Simulation summary

formula, symmetry, method, net magnetic moment [μB per formula unit]
CuAu-ordered Ga₂AsP, -, r²SCAN, 0.00
Ti2MoHg, Fm-3m, r2SCAN+rVV10, 0.00
tetragonal LaPt₄Si₂ (lanthanum platinum silicide), P4₂/mnm, r²SCAN, 0.00
cubic Mo-Ir compound MoIr₃, Pm3̄m, r²SCAN, 0.39
Li4Ni3Co3O12, P-1, r2SCAN+U, 0.00
Cs2ZnCl4, Pnma, r²SCAN, 0.00
LuMn2Ge2, I4/mmm, r²SCAN, 0.00
spinel MnIn₂O₄, -, r2SCAN+U, 0.00
orthorhombic PtGa₂WO₆ (platinum gallium tungsten oxide), Cmmm, r²SCAN, 0.00
cubic CaZrF6, Fm-3m, r²SCAN, 0.00
monoclinic Co-Au-In compound Co₃Au₃In₂, Pm, r²SCAN, 0.00
cubic NaMgSb (sodium magnesium antimonide), F4̄3m, r2SCAN+rVV10, 0.00